Computed values

compound & space group & method & conventional cell volume (8 atoms) [Å³] \\
\hline
La$_{2}$Pt$_{4}$InPb & #164 & r2SCAN & 179.3 \\